Computed values

Within r2SCAN+rVV10, P63mc MoN(10-11) on Fm-3m Mg2Si(111) is found to have a minimum distance across the interface d$_{min}$ of 2.02 Å and a dipole potential step across the interface of 0.95 eV.
Fm-3m TiN(100) on P4/nmm AgLaOS(001) was studied in r2SCAN+rVV10, where its minimum distance across the interface d$_{min}$ equals 2.26 Å and its dipole potential step across the interface equals -0.544 eV.
Within r2SCAN+rVV10, a tetragonal SrNb$_4$O$_6$ (001)/half-Heusler HoNiSb (100) stack is found to have a minimum distance across the interface d$_{min}$ of 1.87 Å and a dipole potential step across the interface of -0.71 eV.
a face-centered cubic Au (111)/trigonal Ho$_2$O$_2$Se (0001) stack was studied in r2SCAN+rVV10, where its minimum distance across the interface d$_{min}$ equals 2.46 Å and its dipole potential step across the interface equals 1.01 eV.
a cubic ZrC (100)/monoclinic Y$_2$MoO$_6$ (110) stack was studied in r2SCAN+rVV10, where its minimum distance across the interface d$_{min}$ equals 1.85 Å and its dipole potential step across the interface equals -2.06 eV.
an orthorhombic TiGe$_2$ (010)/hexagonal SrCuAs (0001) stack was studied in r2SCAN+rVV10, where its minimum distance across the interface d$_{min}$ equals 3.13 Å and its dipole potential step across the interface equals 2.44 eV.
Within r2SCAN+rVV10, a cubic TaIr$_3$ (100)/cubic Cu$_3$TaS$_4$ (100) stack is found to have a minimum distance across the interface d$_{min}$ of 2.37 Å.
a cubic Bi$_4$Si$_3$O$_{12}$ (100)/SiO$_2$ (001) (P4$_1$2$_1$2) stack was studied in r2SCAN+rVV10, where its minimum distance across the interface d$_{min}$ equals 1.61 Å.
a cubic HoTe (100)/orthorhombic ScAlN$_2$ (010) [wurtzite (10-10)] stack was studied in r2SCAN+rVV10, where its minimum distance across the interface d$_{min}$ equals 2.23 Å and its dipole potential step across the interface equals 1.64 eV.
Within r2SCAN+rVV10, an A15 Nb$_3$Te (100)/tetragonal Ba$_2$HfS$_4$ (001) stack is found to have a minimum distance across the interface d$_{min}$ of 2.40 Å and a dipole potential step across the interface of 1.33 eV.
Within r2SCAN+rVV10, a face-centered cubic Ag (110)/cubic Li$_2$S (110) stack, lattice match 3 is found to have a minimum distance across the interface d$_{min}$ of 2.63 Å and a dipole potential step across the interface of 1.02 eV.
Within r2SCAN+rVV10, a face-centered cubic Pt (111)/hexagonal InGaO$_3$ (0001) stack is found to have a minimum distance across the interface d$_{min}$ of 2.01 Å and a dipole potential step across the interface of -0.586 eV.
Within r2SCAN+rVV10, R-3m SrSn2As2(0001) on Pm-3m RbAu(110) is found to have a minimum distance across the interface d$_{min}$ of 2.89 Å and a dipole potential step across the interface of 1.23 eV.
a TiSi$_2$ (010) (Cmcm)/cubic HfO$_2$ (110) stack, lattice match 2 was studied in r2SCAN+rVV10, where its minimum distance across the interface d$_{min}$ equals 2.09 Å and its dipole potential step across the interface equals 1.15 eV.
Within r2SCAN+rVV10, Fm-3m Ag(111) on R3m InGaZnO4(11-20) is found to have a minimum distance across the interface d$_{min}$ of 2.40 Å and a dipole potential step across the interface of -0.205 eV.
a tetragonal Mn$_2$Au (001)/cubic CdTe (100) stack was studied in r2SCAN+rVV10, where its minimum distance across the interface d$_{min}$ equals 2.67 Å and its dipole potential step across the interface equals -1.38 eV.
a face-centered cubic Ag (110)/cubic Rb$_2$SnCl$_6$ (110) stack was studied in r2SCAN+rVV10, where its minimum distance across the interface d$_{min}$ equals 2.56 Å and its dipole potential step across the interface equals -0.337 eV.
Within r2SCAN+rVV10, a monoclinic MoO$_2$ (010)/cubic InSb (100) stack is found to have a minimum distance across the interface d$_{min}$ of 2.13 Å and a dipole potential step across the interface of 1.72 eV.
Within r2SCAN+rVV10, a CaCu5-type YCo$_5$ (0001)/rhombohedral Sb$_2$Te$_3$ (0001) stack is found to have a minimum distance across the interface d$_{min}$ of 2.53 Å and a dipole potential step across the interface of -0.07 eV.
Within r2SCAN+rVV10, a L21 Co$_2$MnGe (100)/orthorhombic SrZrO$_3$ (010) stack is found to have a minimum distance across the interface d$_{min}$ of 1.92 Å and a dipole potential step across the interface of 1.07 eV.
Within r2SCAN+rVV10, Pbam Ru5Si3(100) on P42/nmc ZrO2(001) is found to have a minimum distance across the interface d$_{min}$ of 1.71 Å and a dipole potential step across the interface of -0.06 eV.
Within r2SCAN+rVV10, a cubic CoSi (111)/hexagonal AlN (0001)A stack is found to have a minimum distance across the interface d$_{min}$ of 1.82 Å and a dipole potential step across the interface of 2.27 eV.
Within r2SCAN+rVV10, a monoclinic Ni$_3$Sn$_4$ (001)/tetragonal InGaSb$_2$ (001) [zincblende (100)] stack is found to have a minimum distance across the interface d$_{min}$ of 2.34 Å and a dipole potential step across the interface of 0.0334 eV.
Within r2SCAN+rVV10, an A15 Nb$_3$Au (110)/cubic ScNiBi (110) stack is found to have a minimum distance across the interface d$_{min}$ of 2.50 Å and a dipole potential step across the interface of 0.170 eV.
I4/mcm Ni2B(110) on I4/mcm TlSe(100) was studied in r2SCAN+rVV10, where its minimum distance across the interface d$_{min}$ equals 2.30 Å and its dipole potential step across the interface equals -0.34 eV.
a face-centered cubic Pt (111)/tetragonal Sr$_4$P$_2$O (001) stack, lattice match 3 was studied in r2SCAN+rVV10, where its minimum distance across the interface d$_{min}$ equals 2.35 Å and its dipole potential step across the interface equals 3.25 eV.
Fm-3m Pb(110) on P3121 GaPO4(10-12) was studied in r2SCAN+rVV10, where its minimum distance across the interface d$_{min}$ equals 2.29 Å and its dipole potential step across the interface equals -3.30 eV.
an orthorhombic SrSn (001)/rhombohedral BaGeF$_6$ (11$\bar{2}$0) stack was studied in r2SCAN+rVV10, where its minimum distance across the interface d$_{min}$ equals 2.59 Å and its dipole potential step across the interface equals 0.474 eV.
a cubic GaP (110)/hexagonal CrSi$_2$ (10$\bar{1}$0) stack was studied in r2SCAN+rVV10, where its minimum distance across the interface d$_{min}$ equals 2.24 Å.
Within r2SCAN+rVV10, a face-centered cubic Au (110)/cubic ScN (100) stack, lattice match 2 is found to have a minimum distance across the interface d$_{min}$ of 2.28 Å and a dipole potential step across the interface of 1.69 eV.
Within r2SCAN+rVV10, a hexagonal NbN (10$\bar{1}$0)/orthorhombic CaSnO$_3$ (010) stack is found to have a minimum distance across the interface d$_{min}$ of 2.20 Å and a dipole potential step across the interface of 0.559 eV.
a hexagonal MoN (10$\bar{1}$0)/tetragonal Ba$_2$ZrO$_4$ (001) stack was studied in r2SCAN+rVV10, where its minimum distance across the interface d$_{min}$ equals 2.25 Å and its dipole potential step across the interface equals 3.26 eV.